formula	space group	case	functional	result
BaMgAu2Zn2	P-3m1	on the lattice of BaMgAu2Al2	r2SCAN meta-GGA	basal-plane resistivity due to electron-phonon scattering at room temperature 15.79 μΩ cm; electron-phonon coupling constant λ 0.602; 300 K electron mean free path 6.012 nm
TaV5C3	R3, #146	-	r2SCAN meta-GGA	basal-plane resistivity due to electron-phonon scattering at room temperature 27.78 μΩ cm; phonon-limited resistivity along the c axis at room temperature 22.96 μΩ cm; electron-phonon coupling constant λ 0.175; 300 K electron mean free path 10.56 nm
MgTaN2	P4/mmm	-	DFT (PBEsol)	basal-plane resistivity due to electron-phonon scattering at room temperature 16.47 μΩ cm; phonon-limited resistivity along the c axis at room temperature 8.383 μΩ cm; electron-phonon coupling constant λ 0.724; 300 K electron mean free path 11.58 nm
Y3Ir2Au	P4/mmm, #123	-	DFT (PBEsol)	basal-plane resistivity due to electron-phonon scattering at room temperature 13.27 μΩ cm; phonon-limited resistivity along the c axis at room temperature 14.27 μΩ cm; 300 K electron mean free path 10.72 nm